First-principles data

Within r²SCAN+U+rVV10, PaMnI6 in C2/m is found to have a mean electron effective mass of 6.70 m_e.